Compound & Symmetry & Method & Result \\
\hline
tetragonal AgAu$_4$Zn$_3$ & P4/mmm & r²SCAN & states at Fermi level with spin-orbit coupling 0.25 per eV per atom \\
tetragonal U$_2$PtSb$_4$ & P$\bar{4}$m2 & r2SCAN+rVV10 & states at Fermi level with spin-orbit coupling 0.45 per eV per atom \\
cubic TaW$_7$ & Im$\bar{3}$m & r²SCAN & states at Fermi level with spin-orbit coupling 0.33 per eV per atom; cohesive energy with spin-orbit coupling 7.65 eV/atom \\
ZrIrIn2 & Cmcm & r²SCAN & states at Fermi level with spin-orbit coupling 0.24 per eV per atom \\
cubic CuZnSb & F$\bar{4}$3m & r²SCAN & states at Fermi level with spin-orbit coupling 0.26 per eV per atom \\
tetragonal La$_6$Co$_{13}$Sb & I4/mcm & r²SCAN & states at Fermi level with spin-orbit coupling 0.72 per eV per atom \\
Mn2V3Te8 & C2/m & r2SCAN+rVV10 & states at Fermi level with spin-orbit coupling 0.47 per eV per atom \\
hexagonal Sc$_4$AuSnN$_2$ & P$\bar{6}$m2 & r²SCAN & states at Fermi level with spin-orbit coupling 0.35 per eV per atom \\
tetragonal Nb$_5$Rh$_4$Ir & P4/mmm & r²SCAN & states at Fermi level with spin-orbit coupling 0.80 per eV per atom; cohesive energy with spin-orbit coupling 6.40 eV/atom \\
tetragonal PuMo$_2$Si$_2$C & P4/mmm & r²SCAN & states at Fermi level with spin-orbit coupling 0.36 per eV per atom \\
cubic MnCoIrSi & F$\bar{4}$3m & r²SCAN & states at Fermi level with spin-orbit coupling 0.23 per eV per atom; cohesive energy with spin-orbit coupling 5.28 eV/atom \\
hexagonal NaSnSb & P6$_3$mc & r2SCAN+rVV10 & states at Fermi level with spin-orbit coupling 0.03 per eV per atom \\
monoclinic La$_3$Pt$_3$Al$_8$ & C2/m & r²SCAN & states at Fermi level with spin-orbit coupling 0.44 per eV per atom; cohesive energy with spin-orbit coupling 4.84 eV/atom \\
monoclinic Ca$_6$Bi$_2$P & P2$_1$/c & r2SCAN+rVV10 & states at Fermi level with spin-orbit coupling 0.14 per eV per atom \\
hexagonal CaPt$_4$Al$_6$ & P$\bar{6}$m2 & r²SCAN & states at Fermi level with spin-orbit coupling 0.39 per eV per atom; cohesive energy with spin-orbit coupling 5.04 eV/atom \\
monoclinic BaPt$_2$SnBi & P2$_1$/m & r2SCAN+rVV10 & states at Fermi level with spin-orbit coupling 0.45 per eV per atom \\